Computed values

Q: What does r2SCAN + spin-orbit coupling give for rhombohedral K2MnW3O12 [R-3m]?
A: The orbital contribution to the Mn magnetic moment with spins oriented along the c axis is -0.016 μ_B.

Task: estimate the r²SCAN result for orthorhombic KVWO6 [Pnma].
Answer: net spin moment 0.00 μ_B/atom